KVO$_{2}$(SO$_{4}$)·3H$_{2}$O (P2$_{1}$, No. 4) by r²SCAN → avg. Bader charge (K) 0.90 e, avg. Bader charge (V) 2.30 e, avg. Bader charge (H) 0.63 e, avg. Bader charge (S) 4.08 e, avg. Bader charge (O) -1.23 e